Calculated properties

C18H15ClN2O2 (P-1)
functional: r²SCAN+rVV10
unit cell volume: 722.0 Å³
number of formula units Z: 2

tetragonal Pb4SnSe5 (I4/mmm)
functional: DFT-PBEsol
cell volume V (20 atoms): 559.5 Å³